Calculated properties

Compound  Symmetry  Case  Method  Remark  Result
ordered MoSe1.5S0.5  P3m1  selenium-on-molybdenum antisite (Se_Mo), Wyckoff position 1b at (1/3, 2/3, 0.49)  HSE  further charges may be stable  (0/-1) defect level above the top of the valence band 0.79 eV; (0/-1) defect level below the bottom of the conduction band 0.43 eV
Sr3P4  Fdd2  N on P's site, site 16b at 0.09 0.17 0.99  r2SCAN+rVV10 with HSE06 band edges  -  (+2/+1) defect level above the top of the valence band 0.07 eV; (+2/+1) defect level below the bottom of the conduction band 1.43 eV; (+1/0) defect level above the top of the valence band 0.46 eV; (+1/0) defect level below the bottom of the conduction band 1.03 eV
C18H15CrNO3  P-1  missing carbon atom (V_C), lattice site 2i, frac. coords [0.01, 0.17, 0.91]  HSE  -  (0/-1) defect level above the top of the valence band 3.49 eV; (0/-1) defect level below the bottom of the conduction band 0.49 eV; (-1/-2) defect level above the top of the valence band 3.60 eV; (-1/-2) defect level below the bottom of the conduction band 0.37 eV
K3B6O10Br  R3m  interstitial H  HSE  -  (+1/-1) defect level above the top of the valence band 3.38 eV; (+1/-1) defect level below the bottom of the conduction band 3.27 eV
Na1 O4 Rh1 Zr1  Imma  missing sodium atom (V_Na)  DD-RSH-CAM  further charges may be stable  (0/-1) defect level above the top of the valence band 0.99 eV; (0/-1) defect level below the bottom of the conduction band 3.74 eV
Ba3 O7 Ti2  Fmm2  aluminum substituting for titanium (Al_Ti)  r2SCAN with HSE06 band edges  -  (0/-1) defect level above the top of the valence band 0.94 eV; (0/-1) defect level below the bottom of the conduction band 2.93 eV
Ba3SnTeS4  Cmcm  Sb on Sn's site  DD-RSH-CAM  further charges may be stable  (+1/-1) defect level above the top of the valence band 2.05 eV; (+1/-1) defect level below the bottom of the conduction band 1.32 eV
Ag1 Cd2 In1 Se4  I-42m  indium-on-cadmium antisite (In_Cd)  DD-RSH-CAM  -  (+1/0) defect level above the top of the valence band 1.63 eV; (+1/0) defect level below the bottom of the conduction band 0.01 eV
K2Ca6Si4O15  P2/c  N on O's site, site 2e at 0 0.26 0.25  r2SCAN with HSE06 band edges  -  (0/-1) defect level above the top of the valence band 2.24 eV; (0/-1) defect level below the bottom of the conduction band 4.42 eV
Ba2 Bi2 O7  Imma  potassium substituting for barium (K_Ba), on the 4c site with fractional coordinates (0.25, 0.25, 0.25)  r2SCAN with HSE06 band edges  further charges may be stable  (+1/-1) defect level above the top of the valence band 0.58 eV; (+1/-1) defect level below the bottom of the conduction band 0.85 eV
h-BN  -  missing boron atom (V_B)  PBE0  v_B(-3) may not be converged; v_B can rearrange into a lower defect  (-2/-3) defect level above the top of the valence band 5.05 eV
monoclinic HfO2  -  bromine substituting for oxygen (Br_O), 4e site (0.43, 0.17, 0.66)  HSE  -  (+1/0) defect level above the top of the valence band 5.18 eV; (+1/0) defect level below the bottom of the conduction band 0.54 eV; (0/-1) defect level above the top of the valence band 5.62 eV; (0/-1) defect level below the bottom of the conduction band 0.09 eV